Compound	Space group	Functional	Onset of direct absorption at 1 per μm [eV]	Theoretical onset above band gap [eV]	Onset of direct absorption at 10 per μm [eV]	Direct absorption at 589 nm [per μm]	Efficiency of an ideal solar cell 0.5 μm thick by direct absorption [%]
orthorhombic Cs₂MgSe₂	Ibam	r2SCAN+rVV10 shifted to the HSE06 gap	3.77	0.45	4.36	0.00	0.3
Na2Zn2Si2O7	Ama2	r2SCAN shifted to the HSE06 gap	5.72	0.41	6.45	0.00	0.0
orthorhombic Rb₂KF₃	Immm	r2SCAN shifted to the HSE06 gap	7.89	0.10	8.78	0.00	0.0
orthorhombic (H₃O)HSO₄	P2₁2₁2₁	r2SCAN+rVV10 shifted to the HSE06 gap	8.97	0.99	9.87	0.00	0.0
orthorhombic C₁₀H₁₄N₈O₅	Pmmn	r2SCAN+rVV10 shifted to the HSE06 gap	6.51	0.16	6.81	0.00	0.0
trigonal Cm₂O₂(CN₂)	P3̄m1	r2SCAN shifted to the HSE06 gap	4.72	0.15	4.90	0.00	0.0
tetragonal CuZnNiF₆	P4₂nm	r2SCAN+U shifted to the HSE06 gap	4.41	0.35	6.11	0.00	0.0
orthorhombic TlPb₂PuCl₈	Pmmm	r2SCAN+rVV10 shifted to the HSE06 gap	4.98	1.81	5.97	0.00	0.2